Computed values

tetragonal Ca2MnNi3As4 (P-4m2, #115); DFT (r2SCAN); saturation magnetization 0.27 T; spin polarization at the Fermi level -5 %
triclinic Rb3GaF6 (P-1, #2); DFT (r2SCAN); B/G ratio 5.09; longitudinal speed of sound 3.47 km s⁻¹; transverse acoustic velocity 1.37 km s⁻¹; Debye velocity 1.55 km s⁻¹; ΘD 176 K; minimum lattice thermal conductivity 0.50 W/(m·K)